Computed values

Within r2SCAN, the (110) surface of CrTe [Fm-3m] is found to have a work function of 4.28 eV.

The (100) surface of SrPtGe3 [I4mm] (ending in SrPtGe3 over SrPtGe3) was studied in r2SCAN, where its work function equals 3.92 eV.

a Hg$_{2}$Y(10-11) slab [P6/mmm] (terminated by Hg over Y) was studied in r2SCAN, where its work function equals 3.69 eV.

a Cu$_{8}$Se(100) slab [I4/mmm] (3.9 Å slab) was studied in optPBE-vdW (remark: doubtful: the cells may differ in a second way, such as a distortion that only some of them made, so their differences needn't come from the stated change), where its work function equals 4.32 eV.

Within r2SCAN, a Fe$_{6}$Ge$_{6}$Mn(10-11) slab [P6/mmm] (11.3 Å slab) (remark: doubtful) is found to have a work function of 4.50 eV.

Within r2SCAN, a B$_{4}$Mo$_{3}$Ti$_{3}$(010) slab [Amm2] is found to have a work function of 3.82 eV.

The (100) surface of Tb4PtGa12 [Im-3m] (ending in Ga over Tb4Ga2) was studied in r2SCAN, where its work function equals 3.55 eV.

a Ge$_{3}$La$_{4}$(211) slab [I-43d] (terminated by La over Ge) was studied in r2SCAN, where its work function equals 2.48 eV.

a Ge$_{2}$Ir$_{2}$La(111) slab [P4/nmm] was studied in r2SCAN, where its work function equals 4.06 eV.

a Re$_{2}$TaTi(01-15) slab [R-3m] was studied in r2SCAN, where its work function equals 4.48 eV.

Within r2SCAN, a CaLaMgZn(101) slab [P4mm] (terminated by Ca over Zn) is found to have a work function of 2.87 eV.

Within r2SCAN, a Co$_{2}$SiZn(102) slab [P4/mmm] is found to have a work function of 5.01 eV.

an Au$_{2}$Si$_{2}$Y$_{5}$(201) slab [Cmce] was studied in r2SCAN, where its work function equals 3.43 eV.

Within LDA, the (100) surface of U2Ni2In [P4/mbm] (7.4 Å film) is found to have a work function of 3.46 eV.

Within r2SCAN, a LaNi$_{4}$Y$_{2}$Zn$_{2}$(20-1) slab [C2/m] (terminated by half a plane of La over Y) is found to have a work function of 2.64 eV.

an As$_{2}$CdSn$_{2}$(10-11) slab [R-3m] (terminated by Sn over As) was studied in r2SCAN+rVV10, where its work function equals 4.78 eV.